La2Rh2Au3 (C2/m) / DFT-r2SCAN / hull distance: 77 meV/atom / atomisation energy per atom: 4.82 eV/atom / total density of states (TDOS) at EF: 0.43 per eV per atom / unrenormalized Sommerfeld coefficient γ0: 7.00 mJ/(mol K²) / calculated density: 12.03 g/cm3 / formation energy with SOC: -0.680 eV/atom
FeNi4Al (C2/m) / DFT-r2SCAN / hull distance: 86 meV/atom / atomisation energy per atom: 4.71 eV/atom / total density of states (TDOS) at EF: 0.63 per eV per atom / unrenormalized Sommerfeld coefficient γ0: 8.88 mJ/(mol K²) / calculated density: 7.89 g/cm3